DFT results

Task: estimate the DFT-PBE result for intermetallic KMgBi in P4/nmm.
Answer: cell volume (Z = 2) 207.2 Å³

Task: estimate the MACE-MPA-0 (machine-learned potential) result for In3Ag5O4 (indium silver oxide) in Cm (remark: doubtful: it relaxed to a cell whose proportions differ from the given one's by over 8%).
Answer: unit cell volume (Z = 2) 467.4 Å³